Calculated properties

monoclinic TaAcO₄ [C2/c] / r²SCAN / unit cell volume 356.2 Å³ / number of atoms in the cell 24
GdPd4Tl3 [Im-3m] / GGA-PBE / unit-cell volume 324.0 Å³ / number of atoms in the cell 16